First-principles data

Calculations on Cd₄SiS₆ (space group Cc) with r2SCAN+rVV10 yield a magnetic moment per formula unit of 0.00 μB. Calculations on Ca8Zn3CoSi8O28 (space group P-4) with r2SCAN+U (remark: the magnetic order is undecided) yield a magnetic moment per formula unit of 3.00 μB.